DFT results

[HSE06 hybrid DFT] amorphous InGaZnO4, Pb on the Ga site (Pb(Ga)), ⟨…⟩ over sites (remark: this method missed its lab check; a learned potential made the glass; only 1 of 6 sites gave a value): vertical transition level (+1 → 0) relative to the valence band maximum = 3.06 eV, unrelaxed charge transition level, energy below E_CBM, +1 → 0 in the +1 geometry = -0.28 eV